Simulation summary

1. grossite (CaAl$_{4}$O$_{7}$): MACE-MPA-0 (a learned potential that was trained on PBE), at its own relaxed structure and not DFT's conventional cell volume (48 atoms) 615.8 Å³
2. SrRh$_{2}$P$_{2}$ (P3$_{2}$21): r2SCAN unit-cell volume (Z = 3) 277.0 Å³